Computed values

compound & symmetry & functional & result \\
\hline
Ti$_4$C$_3$Se & R$\bar{3}$m & r2SCAN & mean surface energy of the equilibrium shape 1.09 J/m²; share of the equilibrium shape on its main form of face 62 %; flatness of the equilibrium shape 1.98; elongation of the equilibrium shape 1; sphericity of the equilibrium shape 0.78; formation energy of a 5 nm particle -0.915 eV per atom \\
Cs$_2$ZnTe$_2$ & Ibam & r2SCAN+rVV10 & mean surface energy of the equilibrium shape 0.24 J/m²; share of the equilibrium shape on its main form of face 30 %; flatness of the equilibrium shape 1.21; elongation of the equilibrium shape 1.44; sphericity of the equilibrium shape 0.89; formation energy of a 5 nm particle -0.997 eV per atom \\
SrCu$_2$SiSe$_4$ & P3$_1$21 & r2SCAN+rVV10 & mean surface energy of the equilibrium shape 0.58 J/m²; share of the equilibrium shape on its main form of face 39 %; flatness of the equilibrium shape 1; elongation of the equilibrium shape 1.14; sphericity of the equilibrium shape 0.93; formation energy of a 5 nm particle -0.763 eV per atom \\
K$_3$U$_2$Se$_6$ & R$\bar{3}$c & r2SCAN+rVV10 & mean surface energy of the equilibrium shape 0.36 J/m²; share of the equilibrium shape on its main form of face 72 %; flatness of the equilibrium shape 1; elongation of the equilibrium shape 3.15; sphericity of the equilibrium shape 0.80; formation energy of a 5 nm particle -1.415 eV per atom \\
CsZr$_5$N$_6$ & P6$_3$/mmc & r2SCAN+rVV10 & mean surface energy of the equilibrium shape 0.64 J/m²; share of the equilibrium shape on its main form of face 80 %; elongation of the equilibrium shape 1 \\
V12N13 & P-6m2 & r2SCAN & mean surface energy of the equilibrium shape 1.11 J/m²; share of the equilibrium shape on its main form of face 73 %; elongation of the equilibrium shape 1 \\
Ti$_5$Re$_4$Hg$_3$ & P4/mmm & r2SCAN+rVV10 & mean surface energy of the equilibrium shape 1.46 J/m²; share of the equilibrium shape on its main form of face 58 %; flatness of the equilibrium shape 2.76; elongation of the equilibrium shape 1; sphericity of the equilibrium shape 0.77; formation energy of a 5 nm particle -0.069 eV per atom \\
K3GaCrN4 & Pnna & r2SCAN & mean surface energy of the equilibrium shape 0.59 J/m²; share of the equilibrium shape on its main form of face 35 %; flatness of the equilibrium shape 1.08; sphericity of the equilibrium shape 0.86; formation energy of a 5 nm particle -0.311 eV per atom \\
Y$_3$CoAl$_3$ & Imm2 & r2SCAN & mean surface energy of the equilibrium shape 1.147 J/m²; share of the equilibrium shape on its main form of face 28 %; flatness of the equilibrium shape 1.19; elongation of the equilibrium shape 1.13; sphericity of the equilibrium shape 0.92; formation energy of a 5 nm particle -0.170 eV per atom \\